Calculated properties

* C10H18Cl4N4O2W [C2/c]: r2SCAN+rVV10 formation energy -0.31 eV per atom
* indium tellurate [Pbcn], no spin: r²SCAN formation energy -1.55 eV per atom